First-principles data

Mg2RuH6 (Fm-3m), +1% uniaxial strain along [111] / HSE06+BSE / n at 589 nm including e–h interaction: 2.407
calcium metatantalate (P4/mmm) / HSE06+BSE / n at 589 nm including e–h interaction: 2.294